First-principles data

formula & symmetry & method & result \\
\hline
Sr$_2$IrZn$_6$ & #164 & r²SCAN & mean Sr Bader volume 18.2 Å^3; mean Ir Bader volume 27.3 Å^3; mean Zn Bader volume 18.6 Å^3 \\
Fr$_2$TaBr$_6$ & #225 & r2SCAN+rVV10 & mean Fr Bader volume 40.5 Å^3; mean Ta Bader volume 13.5 Å^3; mean Br Bader volume 36.6 Å^3 \\